Simulation summary

Crystal  Symmetry  Case  Theory  Remark  Energy relative to the ferromagnetic start [meV per Co atom]
CsCl-type CoSi  Pm-3m  spins alternating (001) planes  hybrid DFT (HSE06)  doubtful: it includes the strain energy of another functional's geometry  203.4